Calculated properties

Task: estimate the HSE06 with spin–orbit coupling result for the junction between InP and Al₀.₈₇₅Ga₀.₁₂₅As₀.₆₈₇₅Sb₀.₃₁₂₅ on a (001) InP substrate.
Answer: conduction band lineup (Al₀.₈₇₅Ga₀.₁₂₅As₀.₆₈₇₅Sb₀.₃₁₂₅ measured from InP) 0.554 eV, valence band lineup (InP measured from Al₀.₈₇₅Ga₀.₁₂₅As₀.₆₈₇₅Sb₀.₃₁₂₅) -0.417 eV, calculated Eg(InP) 1.384 eV and calculated Eg(Al₀.₈₇₅Ga₀.₁₂₅As₀.₆₈₇₅Sb₀.₃₁₂₅) 1.521 eV